First-principles data

Task: estimate the r2SCAN result for Al$_{15}$TiW$_8$O$_{48}$ (P312).
Answer: unit-cell volume (72 atoms) 674.6 Å³

Task: estimate the r2SCAN result for Sc$_2$ZrPd$_4$Ge$_4$ (Immm).
Answer: unit-cell volume (22 atoms) 374.0 Å³

Q: What does PBE+D3(BJ) give for Ge$_2$S$_3$Se (P3m1)?
A: The unit-cell volume is 239.5 Å³ and the number of formula units Z is 2.

Task: estimate the MACE-MPA-0 (machine-learned potential) result for CdZn$_2$In$_2$O$_6$ (R3m).
Answer: unit-cell volume (hexagonal axes, 33 atoms) 463.2 Å³

Task: estimate the r2SCAN result for Cu$_2$ZnO$_4$ (P3m1).
Answer: unit-cell volume (42 atoms) 425.0 Å³

Task: estimate the r2SCAN+rVV10 result for RbKPbSnBr$_2$Cl$_4$ (P2$_1$/m).
Answer: unit-cell volume 602.8 Å³ and number of atoms in the cell 20

Task: estimate the vdW-DF-cx result for geikielite (magnesium titanium trioxide).
Answer: unit-cell volume (hexagonal axes) 312.2 Å³ and number of atoms in the cell 30

Task: estimate the r2SCAN+D4 result for cadmium dihydroxide (Imm2).
Answer: unit-cell volume 100.5 Å³ and number of atoms in the cell 10